{"compound": "ordered LaTe0.75S0.25", "space_group": "R-3m, #166", "method": "r2SCAN+rVV10", "mean ε2 over 800–2500 nm (interband only, no Drude term)": 20}
{"compound": "BaZnAl3", "space_group": "I4mm, #107", "method": "DFT-r2SCAN", "mean ε2 over 800–2500 nm (interband only, no Drude term)": 26}
{"compound": "Ti6CS2", "space_group": "C2/m", "method": "DFT-r2SCAN", "mean ε2 over 800–2500 nm (interband only, no Drude term)": 40}
{"compound": "La4Ni3Bi8", "space_group": "P-4m2", "method": "r2SCAN+rVV10", "mean ε2 over 800–2500 nm (interband only, no Drude term)": 28}
{"compound": "ordered MnNi2Ga0.5Al0.5", "space_group": "P4/mmm, #123", "method": "DFT-r2SCAN", "mean ε2 over 800–2500 nm (interband only, no Drude term)": 8.6}
{"compound": "V4SiC3", "space_group": "P63/mmc", "method": "DFT-r2SCAN", "mean ε2 over 800–2500 nm (interband only, no Drude term)": 41}
{"compound": "Y4Sn2N", "space_group": "I4/mmm, #139", "method": "DFT-r2SCAN", "mean ε2 over 800–2500 nm (interband only, no Drude term)": 16}
{"compound": "Ba2MgAu4Sb3", "space_group": "P-4m2, #115", "method": "r2SCAN+rVV10", "mean ε2 over 800–2500 nm (interband only, no Drude term)": 22}
{"compound": "BaLaPt10", "space_group": "Pmmm, #47", "method": "DFT-r2SCAN", "mean ε2 over 800–2500 nm (interband only, no Drude term)": 43}
{"compound": "Zr2Ti3Al", "space_group": "P-62c", "method": "DFT-r2SCAN", "mean ε2 over 800–2500 nm (interband only, no Drude term)": 36}
{"compound": "DyPt2Si", "space_group": "Pnma, #62", "method": "DFT-r2SCAN", "mean ε2 over 800–2500 nm (interband only, no Drude term)": 25}
{"compound": "ScCuSi", "space_group": "Pnma", "method": "DFT-r2SCAN", "mean ε2 over 800–2500 nm (interband only, no Drude term)": 28}
{"compound": "Ta2Rh5Al", "space_group": "Pbam, #55", "method": "DFT-r2SCAN", "mean ε2 over 800–2500 nm (interband only, no Drude term)": 33}
{"compound": "KCuCoSe3", "space_group": "P2_1/m, #11", "method": "DFT-r2SCAN", "mean ε2 over 800–2500 nm (interband only, no Drude term)": 7.4}
{"compound": "W2Ni3Si", "space_group": "P6_3/mmc, #194", "method": "DFT-r2SCAN", "mean ε2 over 800–2500 nm (interband only, no Drude term)": 49}
{"compound": "Pt5ZnAs", "space_group": "P4/mmm, #123", "method": "DFT-r2SCAN", "mean ε2 over 800–2500 nm (interband only, no Drude term)": 38}